formula; space group; functional; result
SnRbCsI4; I4mm; r2SCAN+rVV10; "electron mass m* in the basal (ab) plane 0.14 m0; effective mass of electrons along the crystallographic c axis 10 m0"
Ba8AsP3Cl4; R-3m; r2SCAN+rVV10; "electron mass m* in the basal (ab) plane 0.49 m0; effective mass of electrons along the crystallographic c axis 0.46 m0"
MnTl2Te3O12; R-3m; r²SCAN; "electron mass m* in the basal (ab) plane 1.4 m0; effective mass of electrons along the crystallographic c axis 0.82 m0"
Sm2BaS4; Pnma; r2SCAN+rVV10; "electron effective mass along b 0.35 m0; effective mass of electrons along the crystallographic c axis 0.62 m0; effective electron mass in the a direction 1.0 m0"
MnNi2GeO6; R3; r2SCAN+U; "electron mass m* in the basal (ab) plane 2.8 m0; effective mass of electrons along the crystallographic c axis 1.5 m0"
USc2Ag2S6; C2/m; r²SCAN; "electron effective mass along a direction 17° from [101] 14 m0; electron effective mass along b 23 m0; electron effective mass along a direction 19° from [10−1] 26 m0"
Ga4HgSb4Te; R3m; r2SCAN+rVV10; "electron mass m* in the basal (ab) plane 0.023 m0; effective mass of electrons along the crystallographic c axis 0.032 m0"
V3O4F2; Pc; r2SCAN+U; "electron effective mass along a direction 6° from [10−1] 1.3 m0; electron effective mass along b 7.4 m0; electron effective mass at 24° from the normal to the bc plane 13 m0"
Pb(SCN)Cl; Pnma; r²SCAN; "electron effective mass along b 1.2 m0; effective mass of electrons along the crystallographic c axis 2.0 m0; effective electron mass in the a direction 2.6 m0"
BiSBr; Pnma; r2SCAN+rVV10; "electron effective mass along b 0.30 m0; effective electron mass in the a direction 0.99 m0; effective mass of electrons along the crystallographic c axis 1.8 m0"
AuCsF4; Immm; r²SCAN; "electron effective mass along b 1.3 m0; effective electron mass in the a direction 44 m0"
CrAgTl2Cl6; C2/m; r2SCAN+U+rVV10; "me* (5° from [001]) 0.87 m0; electron effective mass at 5° from the normal to the bc plane 1.0 m0; electron effective mass along b 1.5 m0"